AgCu3In4Te8 in P1, holes by HSE06 + spin-orbit coupling → absolute Seebeck coefficient S(T = 600 K) at doping level N = 1e+18 cm⁻³ 531 μV/K, absolute Seebeck coefficient S(T = 600 K) at doping level N = 1e+19 cm⁻³ 335 μV/K, absolute Seebeck coefficient S(T = 600 K) at doping level N = 1e+20 cm⁻³ 157 μV/K, absolute Seebeck coefficient S(T = 600 K) at doping level N = 1e+21 cm⁻³ 50 μV/K
NbRuP in #62, holes in the valence band by HSE06 + spin-orbit coupling → absolute Seebeck coefficient S(T = 600 K) at doping level N = 1e+18 cm⁻³ -6 μV/K, absolute Seebeck coefficient S(T = 600 K) at doping level N = 1e+19 cm⁻³ -6 μV/K, absolute Seebeck coefficient S(T = 600 K) at doping level N = 1e+20 cm⁻³ -5 μV/K, absolute Seebeck coefficient S(T = 600 K) at doping level N = 1e+21 cm⁻³ 1 μV/K
CaInBr3 in Cmcm, electrons by r2SCAN + spin-orbit coupling → absolute Seebeck coefficient S(T = 600 K) at doping level N = 1e+18 cm⁻³ -603 μV/K, absolute Seebeck coefficient S(T = 600 K) at doping level N = 1e+19 cm⁻³ -409 μV/K, absolute Seebeck coefficient S(T = 600 K) at doping level N = 1e+20 cm⁻³ -244 μV/K, absolute Seebeck coefficient S(T = 600 K) at doping level N = 1e+21 cm⁻³ -124 μV/K
skutterudite IrP3, holes in the valence band by HSE06 + spin-orbit coupling → absolute Seebeck coefficient S(T = 600 K) at doping level N = 1e+18 cm⁻³ 357 μV/K, absolute Seebeck coefficient S(T = 600 K) at doping level N = 1e+19 cm⁻³ 174 μV/K, absolute Seebeck coefficient S(T = 600 K) at doping level N = 1e+20 cm⁻³ 54 μV/K
TbPO4 in I41/amd, holes by HSE06 → absolute Seebeck coefficient S(T = 600 K) at doping level N = 1e+18 cm⁻³ 821 μV/K, absolute Seebeck coefficient S(T = 600 K) at doping level N = 1e+19 cm⁻³ 623 μV/K, absolute Seebeck coefficient S(T = 600 K) at doping level N = 1e+20 cm⁻³ 427 μV/K, absolute Seebeck coefficient S(T = 600 K) at doping level N = 1e+21 cm⁻³ 242 μV/K
ordered GaAs0.25P0.75 in #215, negative charge carriers (e⁻) by HSE06 + spin-orbit coupling → absolute Seebeck coefficient S(T = 600 K) at doping level N = 1e+18 cm⁻³ -469 μV/K, absolute Seebeck coefficient S(T = 600 K) at doping level N = 1e+19 cm⁻³ -280 μV/K, absolute Seebeck coefficient S(T = 600 K) at doping level N = 1e+20 cm⁻³ -152 μV/K, absolute Seebeck coefficient S(T = 600 K) at doping level N = 1e+21 cm⁻³ -109 μV/K
anti-K2NiF4-type Ca4As2O, holes in the valence band by HSE06 + spin-orbit coupling → absolute Seebeck coefficient S(T = 600 K) at doping level N = 1e+18 cm⁻³ 579 μV/K, absolute Seebeck coefficient S(T = 600 K) at doping level N = 1e+19 cm⁻³ 382 μV/K, absolute Seebeck coefficient S(T = 600 K) at doping level N = 1e+20 cm⁻³ 198 μV/K, absolute Seebeck coefficient S(T = 600 K) at doping level N = 1e+21 cm⁻³ 81 μV/K
Ga2Te5 in #87, negative charge carriers (e⁻) by r2SCAN + spin-orbit coupling (remark: The undoped crystal's own electrons and holes change the coefficient by 10 μV/K or more up to 10¹⁸ per cm³ at 900 K, and the second set's often at heavier doping and lower temperature too. Those values hang on the gap, and on giving electrons and holes the same relaxation time. r2SCAN usually makes a gap too narrow. HSE06 gives these bands a gap of 1.44 eV) → absolute Seebeck coefficient S(T = 600 K) at doping level N = 1e+18 cm⁻³ -565 μV/K, absolute Seebeck coefficient S(T = 600 K) at doping level N = 1e+19 cm⁻³ -370 μV/K, absolute Seebeck coefficient S(T = 600 K) at doping level N = 1e+20 cm⁻³ -195 μV/K, absolute Seebeck coefficient S(T = 600 K) at doping level N = 1e+21 cm⁻³ -88 μV/K